DFT results

| Compound | Space group | Functional | Energy gain ΔE of the spin-spiral (SS) state vs. the lowest collinear state [meV per magnetic atom] | Spin-spiral rotation angle per unit length [° per nm] | Spin-spiral period [angstrom] | Deviation from collinearity of the nearest mutually rotated spins in the spin spiral [°] |
|---|---|---|---|---|---|---|
| MnN$_{2}$Ti | P3m1, trigonal | DFT (r2SCAN) | 36.4 | 787 | 5 | 60 |